DFT results

Sr5SbP2O12 (P2/m)
functional: PBE
unit cell volume: 256.0 Å³
number of formula units Z: 1

Mg2C3 (C2/m)
functional: r2SCAN
unit cell volume (10 atoms): 108.4 Å³